NbPt6Ga in P4/mmm by DFT-PBEsol (remark: doubtful) => phonon-limited in-plane resistivity ρab at 300 K 43.17 μΩ·cm, e-ph resistivity at 300 K (I ∥ c) 40.99 μΩ·cm, electron-phonon coupling constant λ 0.137, mean free path le of conduction electrons at 300 K 11.45 nm
C17H17NO3 in P21/m by r²SCAN+rVV10 shifted to the HSE06 gap => index of refraction for b-polarized light (589 nm) 1.55, n(589 nm) at 22° from the a axis 2.00, index of refraction at 589 nm for light polarized 42° from the c-axis 2.16